* scandium indium aluminum nitride (Sc$_2$InAlN$_4$) (R-3m), -1.5% equibiaxial strain in (0001): PET-OMAD-S (machine-learned potential) energy relative to the unstrained cell 7.288 meV/atom, mean in-plane stress, positive in tension -7.482 GPa
* CsKLi$_2$ZrSe$_4$ (P2), [100] axis strained by -3%, remaining dimensions unchanged: PBEsol energy relative to the unstrained cell 3.259 meV/atom, uniaxial stress, positive in tension -1.217 GPa
* Sb$_4$Se$_4$TeS (P2/m), -0.5% equibiaxial strain in (001): rVV10 energy relative to the unstrained cell 0.357 meV/atom, mean in-plane stress, positive in tension -0.399 GPa
* RbSrCO$_3$F (P-6m2), +2% equibiaxial strain in (10-10): r2SCAN energy relative to the unstrained cell 3.884 meV/atom, mean in-plane stress, positive in tension 1.774 GPa
* beryllium zinc telluride (BeZnTe$_2$) (R3m), biaxially strained by +4.5% in the (0001) plane, cell otherwise fixed: r2SCAN energy relative to the unstrained cell 38.20 meV/atom, mean in-plane stress, positive in tension 4.848 GPa
* Hg$_3$TeSe$_2$ (Cmc2$_1$), uniaxial [001] strain of -1%: GAM energy relative to the unstrained cell 0.595 meV/atom, uniaxial stress, positive in tension -0.475 GPa
* intermetallic RuIr (P-3m1), -2% equibiaxial strain in (0001): MACE-MPA-0 (machine-learned potential) energy relative to the unstrained cell 31.30 meV/atom, mean in-plane stress, positive in tension -18.60 GPa
* GaAl3As2PSb (Pm), -0.5% biaxial strain in the (001) plane: PBEsol energy relative to the unstrained cell 0.552 meV/atom, mean in-plane stress, positive in tension -0.753 GPa
* chalcopyrite CuAlS$_2$, +1.5% equibiaxial strain in (110): r2SCAN energy relative to the unstrained cell 4.137 meV/atom, mean in-plane stress, positive in tension 2.386 GPa
* SiC$_2$N$_4$ (Pn-3m), +2% equibiaxial strain in (001): CHGNet 0.3.0 (machine-learned potential) energy relative to the unstrained cell -0.725 meV/atom, mean in-plane stress, positive in tension -0.302 GPa
* vanadium boride (V$_3$B$_4$) (Immm), uniaxial [100] strain of +2%: PET-OMat-S (machine-learned potential) energy relative to the unstrained cell 6.030 meV/atom, uniaxial stress, positive in tension 11.26 GPa
* LuVPO (Pmma), -1% equibiaxial strain in (100): MACE-MPA-0+D3(BJ) (machine-learned potential) energy relative to the unstrained cell 2.963 meV/atom, mean in-plane stress, positive in tension -2.904 GPa
* intermetallic Au$_3$Cu (I4/mmm), -2.4% equibiaxial strain in (100): PET-OMAD-S (machine-learned potential) energy relative to the unstrained cell 5.035 meV/atom, mean in-plane stress, positive in tension -2.246 GPa
* lithium copper bromide (Li$_4$CuBr$_5$) (R3m), uniaxial [11-20] strain of -1%: PET-MAD-S 1.6 (machine-learned potential) energy relative to the unstrained cell 0.136 meV/atom, uniaxial stress, positive in tension -0.219 GPa
* GeSbSe$_3$ (R-3), uniaxial [1-100] strain of +0.5%: rVV10 energy relative to the unstrained cell 0.113 meV/atom, uniaxial stress, positive in tension 0.261 GPa
* Zn$_2$SiO$_4$-III, strained +4.5% in shear between [001] and [010]: N12 energy relative to the unstrained cell 3.581 meV/atom, shear stress 1.996 GPa